DFT results

Zr₄CON₂ (P2/m)
functional: DFT (r2SCAN)
real part of the relative permittivity at 633 nm: -12
ε2 at 633 nm: 9.3

NaTl2U3Se8 (R3m)
functional: r²SCAN+rVV10
principal EFG component Vzz at the Na site: -0.14 ×10²¹ V/m²
Na-site field-gradient asymmetry parameter: 0.40
Na NQCC (absolute value): 0.345 MHz
highest-frequency Na NQR line: 0.177 MHz

Tl2CdSnS4 (I-42m), at 300 K
functional: r²SCAN+rVV10
median phonon group velocity (heat-carrying modes, minimum-κ direction): 0.82 km s⁻¹
median lifetime of phonons carrying heat along the worst-conducting direction: 1.9 ps

ZrSnS₄ (Pmn2₁)
functional: hybrid DFT (HSE06)
calculated smallest direct gap: 1.422 eV
directionally averaged hole effective mass (harmonic mean): 0.719 m₀

CsMgRhCl₆ (P312)
functional: DFT-PBEsol
lowest optical-branch frequency at the BZ center (negative for an imaginary mode): 43.71 cm⁻¹
average electronic part of the relative permittivity: 3.154
direction-averaged n(0): 1.776
linear birefringence (e-ray index minus o-ray index): -0.170

Ca₂Fe₂O₅ (Pbam)
functional: r²SCAN+U
electron effective mass for density of states calculations: 1.7 m₀
Nc at 300 K: 5.5e+19 per cm³
E(next same-spin CB) − E(lowest CB): 0.16 eV
valence-band hole effective mass: 2.1 m₀
hole DOS mass mdh: 9.2 m₀
VB effective density of states at 300 K: 7e+20 per cm³

YV₆Sn₄Ge₂ (P6/mmm)
functional: DFT (r2SCAN)
mean atoms-in-molecules (AIM) basin volume for Y: 15.1 Å^3
mean atoms-in-molecules (AIM) basin volume for V: 12.7 Å^3
mean atoms-in-molecules (AIM) basin volume for Sn: 23.6 Å^3
mean atoms-in-molecules (AIM) basin volume for Ge: 21.5 Å^3

In₄NAs₃ (P2₁), substitutional Cd on the In site (site 2 of 4), on 1 of 16 sublattice sites
functional: DFT (r2SCAN)
lattice parameter a: 7.157 angstrom
cell length b: 7.120 angstrom
c-axis lattice parameter: 7.138 angstrom
mean dopant–neighbour distance over the 2 closest atoms: 2.415 angstrom
relative change in volume per atom: 0.046 %

Ba2CaO3 (Immm)
functional: rigid-ion Morse (force field)
GH: 36.44 GPa
Hill Young's modulus EH: 92.81 GPa
isotropic Poisson ratio (VRH): 0.274
longitudinal sound velocity vl (polycrystalline): 4.603 km s⁻¹
transverse acoustic velocity vT in polycrystalline form: 2.570 km s⁻¹
elastic Debye temperature θD: 323.9 K

SrAgGe3 (I4mm)
functional: DFT (r2SCAN)
lowest optical-branch frequency at the BZ center (negative for an imaginary mode): 72.30 cm⁻¹

Zn3SnTe4 (I-42m)
functional: DFT (LDA)
lowest optical-branch frequency at the BZ center (negative for an imaginary mode): 24.43 cm⁻¹

Ca₂HfS₄ (Cmmm), conduction electrons
functional: r²SCAN with spin–orbit coupling
Seebeck coefficient at 600 K and a carrier concentration of 1e+18 cm⁻³: -599 μV K⁻¹
Seebeck coefficient at 600 K and a carrier concentration of 1e+19 cm⁻³: -403 μV K⁻¹
Seebeck coefficient at 600 K and a carrier concentration of 1e+20 cm⁻³: -220 μV K⁻¹
Seebeck coefficient at 600 K and a carrier concentration of 1e+21 cm⁻³: -87 μV K⁻¹